hybrid DFT (HSE06) gives Cu₄Sn₂S₂Te₃Se (P1) a mixing energy relative to Cu₂SnSSe₂ and Cu₂SnSTe₂ in the Cmc21 structure of 5.197 meV/atom.